formula; space group; functional; result
SrCuS2O6; P-1; DFT-r2SCAN; volume of the unit cell (Z = 4) 614.0 Å³
NiPd; R-3m; PET-OMat-S (machine-learned potential); "volume of the unit cell (hexagonal axes) 79.54 Å³; number of atoms in the cell 6"